Simulation summary

With SevenNet-l3i5+D3(BJ) (machine-learned potential), we obtain for WSSe [R3m] a cell volume V (hexagonal axes, 9 atoms) of 163.6 Å³. With PET-MAD-S 1.6 (machine-learned potential), we obtain for Pb3SnS2Se2 [Cmmm] a unit cell volume of 442.8 Å³, a number of atoms in the cell of 16 and a volume per atom of 27.67 Å³. With MS2, we obtain for Y3CuAl3Sn2 [P-62m] a cell volume V (9 atoms) of 194.3 Å³. Calculations on Ba2PtAg [P21/m] with r²SCAN yield a cell volume of 263.7 Å³ and a number of formula units Z of 2. With PBEsol, we obtain for sulphur trioxide (SO3) [P6322] a volume of the conventional unit cell (Z = 2) of 60.06 Å³. Calculations on Ir3BeB2 [P63/mmc] with r²SCAN yield a volume of the unit cell (12 atoms) of 128.5 Å³. With r2SCAN+rVV10, we obtain for FeTiO2 [R-3m] a unit cell volume (hexagonal axes) of 116.6 Å³ and a number of formula units Z of 3. With r²SCAN, we obtain for ZrTiVCrGe2 [P21/m] a unit-cell volume (12 atoms) of 193.7 Å³.